At the r2SCAN level, La₁₂Ni₆Zn [Im-3] shows a nearest-neighbour Ni–Ni distance of 2.57 angstrom, a d_NN(La–Ni) of 2.74 angstrom and a d_NN(La–Zn) of 3.65 angstrom. At the HSE06 level, the (011) surface of La2Ni2O5 [C2/c] (ending in O over 2 O, from the bulk band edges) shows a conduction band minimum below the vacuum level of 2.41 eV. According to r2SCAN+rVV10, the fcc Co(110)/cubic Rb₂TeCl₆(110) interface, coincidence cell 4 (remark: this method failed a lab check: work of separation) has an interface separation energy of 1.65 J/m². According to r2SCAN, V₆MoRu [Amm2] has a V_zz(Mo) of -4.09 ×10²¹ V/m², an EFG asymmetry parameter η at the Mo site of 0.92, a Mo quadrupolar coupling magnitude of 2.18 MHz, a highest Mo NQR frequency of 0.583 MHz, a V_zz(Ru) of 1.77 ×10²¹ V/m² and an EFG asymmetry parameter η at the Ru site of 0.80. According to r2SCAN, Ni4GaSb12 [Im-3] (remark: metallic, and in good metals electrons carry most of the heat) has a B/G of 2.38, a v_l of 4.08 km/s, a shear-wave speed c_s of 2.12 km/s, a v_m of 2.37 km/s, a T_Debye of 248 K and a lower limit of lattice thermal conductivity of 0.57 W/m·K. According to r2SCAN with HSE06 band edges, Zn/GaSb(110) (remark: this method failed a lab check: a barrier's change between two contacts on one III–V crystal; this method failed a lab check: a barrier's change between two nitrides or other such compounds on Si or Ge) has an n-type Schottky barrier of 0.464 eV and a p-type Schottky barrier of 0.0733 eV. At the r2SCAN+U level, Fr3CrF6 [Fm-3m] shows an electron occupation of the 3d subshell per chromium atom of 3.9, a barycentre of the filled part of the Cr 3d band referenced to the valence band edge E_v of -1.85 eV, an electron occupation of the 2p subshell per fluorine atom of 5.7 and a barycentre of the filled part of the F 2p band referenced to the valence band edge E_v of -3.28 eV. At the HSE06 level, Mg₁₄NiAlO₁₆ [Pmmm] shows a largest magnitude of the magnetisation integrated over one Ni-centred atomic sphere of 0.93 μB.